Calculated properties

Formula & Space group & Functional & Result \\
\hline
rocksalt tantalum carbide & Fm-3m, cubic & rev-vdW-DF2 & cell volume V (Z = 4) 89.05 Å³ \\
Cs2ZnGe3Te8 & P212121, orthorhombic & r2SCAN & cell volume V (56 atoms) 2142 Å³; volume per atom 38.25 Å³ \\
MgCrFe4O8 & Imm2, orthorhombic & PBE+U & cell volume V (28 atoms) 317.2 Å³ \\
Na4(O2)(OH)2 & Cm, monoclinic & r2SCAN & cell volume V 223.0 Å³; number of formula units Z 2 \\